First-principles data

- Ta3In (No. 123): HSE12s volume of the unit cell 74.77 Å³, number of formula units Z 1
- ZrNbSi (No. 46): WC volume of the conventional unit cell (12 atoms) 208.1 Å³
- AuCu3 (No. 166): PBEsol unit cell volume (hexagonal axes) 153.6 Å³, number of atoms in the cell 12
- zinc blende magnesium telluride: PET-OMat-S+D3(BJ) (machine-learned potential) unit cell volume (Z = 4) 264.7 Å³
- CaSn(PO4)2 (No. 12): r2SCAN unit cell volume (24 atoms) 302.9 Å³, volume per atom 12.62 Å³
- U2ReAl3 (No. 194): PBEsol unit cell volume (Z = 2) 212.4 Å³
- SnGeO4 (No. 109): r2SCAN0 cell volume 250.2 Å³, number of formula units Z 4
- Fe2Ni5Ga (No. 69): r2SCAN unit cell volume (32 atoms) 357.4 Å³, volume per atom 11.17 Å³
- La2In8Ga (P4/mmm): r2SCAN unit cell volume (Z = 1) 293.3 Å³, volume per atom 26.66 Å³
- Rh3Zn2Al (No. 65): r2SCAN volume of the unit cell 317.5 Å³, number of atoms in the cell 24
- SrAuSn (No. 129): r2SCAN volume of the unit cell (Z = 2) 170.9 Å³, volume per atom 28.48 Å³
- V2CrW3Pt6 (C2/m): PET-OMat-S (machine-learned potential) (remark: not the ground state) volume of the unit cell 358.4 Å³, number of atoms in the cell 24
- BiSbTe3 (No. 160): PBE+D4 volume of the unit cell (hexagonal axes, Z = 3) 495.2 Å³, volume per atom 33.01 Å³
- MgScZr (P4/nmm): HISS cell volume V 142.7 Å³, number of formula units Z 2
- manganous fluoride (MnF2) (No. 139): HSE06 conventional cell volume 69.74 Å³, number of atoms in the cell 6
- LiLuTe2 (No. 164): r2SCAN+rVV10 cell volume V 109.6 Å³, number of formula units Z 1, volume per atom 27.41 Å³